DFT-r2SCAN predicts that the (100) surface of Pd3In7 [Im-3m] (ending in half a plane of In over 4 In) has a work function of 4.2 eV. DFT-r2SCAN predicts that the tetragonal BiGaNi₂Zr₂ (001) surface [I-42d, #122] (outermost layer 2 Ni, subsurface Zr) has a work function of 3.8 eV. DFT-r2SCAN predicts that the orthorhombic Co₄HfSc₃ (001) surface [Pmmm, #47] (outermost layer Sc, subsurface Co) has a work function of 4.0 eV. DFT-r2SCAN predicts that the tetragonal PdRe₃Ti₄ (201) surface [P4/mmm, #123] has a work function of 4.5 eV.